Computed values

Compound; Space group; Method; Result
RuB; Immm; r²SCAN; "unit-cell volume 82.04 Å³; number of atoms in the cell 8; volume per atom 10.25 Å³"
Ta2NbRu; Fm-3m; r²SCAN+SOC; "unit-cell volume 265.0 Å³; number of formula units Z 4"
ZrCu3S4; P-43m; PET-OMat-S (machine-learned potential); unit-cell volume (8 atoms) 174.5 Å³
HfB2O5; P21/c; r²SCAN; unit-cell volume (32 atoms) 271.7 Å³
Fe3C4H6S3; C2/m; PBEsol; "unit-cell volume 798.1 Å³; number of atoms in the cell 64; volume per atom 12.47 Å³"
C52H32N6; P-1; rVV10; unit-cell volume (90 atoms) 909.7 Å³
AlB2N2P; P3m1; PBE; unit-cell volume (6 atoms) 58.10 Å³
ordered Hf0.5Zr0.5C; I41/amd; r²SCAN; "unit-cell volume (16 atoms) 204.5 Å³; volume per atom 12.78 Å³"
NiAg6Al; P4/mmm; r²SCAN; "unit-cell volume 128.3 Å³; number of atoms in the cell 8"
TiVGe; I4/mmm; LDA; "unit-cell volume 172.1 Å³; number of atoms in the cell 12"
TiNbCu2Si4; P4mm; PBEsol; "unit-cell volume 108.5 Å³; number of formula units Z 1"
NbCu4; I4/m; PET-OMat-S (machine-learned potential); "unit-cell volume (Z = 2) 132.1 Å³; volume per atom 13.21 Å³"
Mn2ReTcO6; R3; r²SCAN; unit-cell volume (hexagonal axes, Z = 3) 330.3 Å³
LiBa4AsSe3; P63/mmc; r²SCAN; "unit-cell volume (18 atoms) 604.8 Å³; volume per atom 33.60 Å³"
CaBe2As2; P-3m1; r²SCAN; unit-cell volume (Z = 1) 88.20 Å³
Th7Pt3; P63mc; r²SCAN; "unit-cell volume (20 atoms) 566.4 Å³; volume per atom 28.32 Å³"